## Hf1 K2 O6 W1 [#225]
r²SCAN+SOC results
conduction spin splitting coefficient α: 0.00 eV Å

## Br15 Co1 Zr6 [#229]
r²SCAN+SOC results
conduction spin splitting coefficient α: 0.00 eV Å